intermetallic Pt2Ag in P-3m1 by DFT-HSE06 => mean density of states in a window of roughly ±0.2 eV centred on E_F 0.674 states/eV per atom, Fermi-surface average of v_F 6.569 10⁵ m/s
TiTaMo2O6 in R3, on the lattice of TiVMo2O6 by SOGGA => mean density of states in a window of roughly ±0.2 eV centred on E_F 0.682 states/eV per atom